Simulation summary

| crystal | symmetry | method | result |
|---|---|---|---|
| Ca2La3Sn4 | P2_1/c | r2SCAN | sizes of spin moments (with spin-orbit coupling, La) 0.10 μB; net spin moment (with spin-orbit coupling) 0.85 μB per formula unit |
| BaCaBiAmO6 | P-1 | r2SCAN | sizes of spin moments (with spin-orbit coupling, Am) 3.88 μB |
| U3TiSb5 | P6_3/mcm | r2SCAN+rVV10 | sizes of spin moments (with spin-orbit coupling, U) 2.32 μB; sizes of spin moments (with spin-orbit coupling, Ti) 0.30 μB; net spin moment (with spin-orbit coupling) 7.66 μB per formula unit |
| CuCm2(SO4)2(TeO3)2 | P-1 | r2SCAN+U | sizes of spin moments (with spin-orbit coupling, Cu) 0.72 μB; sizes of spin moments (with spin-orbit coupling, Cm) 6.27 μB |
| Ba5Ir2O10 | C2221 | r2SCAN | sizes of spin moments (with spin-orbit coupling, Ir) 0.49 μB |
| Mn3Sn | Pm-3n | r2SCAN | sizes of spin moments (with spin-orbit coupling, Mn) 3.71 μB; net spin moment (with spin-orbit coupling) 3.83 μB per formula unit |
| Tl3Mg2NiF9 | P-3m1 | r2SCAN+U | sizes of spin moments (with spin-orbit coupling, Ni) 1.77 μB |
| LiWMoO3(PO4)2 | Cm | r2SCAN+U | sizes of spin moments (with spin-orbit coupling, Mo) 0.42 μB |
| TlPuO3(SeO3) | P1 | r2SCAN+U | sizes of spin moments (with spin-orbit coupling, Pu) 1.01 μB |
| CsRbOs2O8 | C2/m | r2SCAN+rVV10 | sizes of spin moments (with spin-orbit coupling, Os) 0.31 μB; net spin moment (with spin-orbit coupling) 1.95 μB per formula unit |
| Tl2PbNpF8 | I-4m2 | r2SCAN+U | sizes of spin moments (with spin-orbit coupling, Np) 2.53 μB; net spin moment (with spin-orbit coupling) 2.88 μB per formula unit |
| Pb2CuNpO8 | C2/m | r2SCAN | sizes of spin moments (with spin-orbit coupling, Cu) 0.57 μB; sizes of spin moments (with spin-orbit coupling, Np) 0.84 μB |
| KNa2PuO5 | Immm | r2SCAN+U | sizes of spin moments (with spin-orbit coupling, Pu) 1.04 μB |
| PaPu2Zn6 | R-3m | r2SCAN | sizes of spin moments (with spin-orbit coupling, Pa) 0.78 μB; sizes of spin moments (with spin-orbit coupling, Pu) 4.76 μB; net spin moment (with spin-orbit coupling) 11.92 μB per formula unit |
| Cs2ReBr5F | I4mm | r2SCAN+rVV10 | sizes of spin moments (with spin-orbit coupling, Re) 1.30 μB |
| Na3Tl3NiBr8 | R-3m | r2SCAN+U+rVV10 | sizes of spin moments (with spin-orbit coupling, Ni) 1.67 μB |